formula; symmetry; functional; r2SCAN SHC [ħ/e S/cm]; SHC for spin along the spin-current direction (r2SCAN) [ħ/e S/cm]
YPt2Pb; P6_3/mmc, hexagonal; r2SCAN, intrinsic part, bands filled at 300 K; 253; 87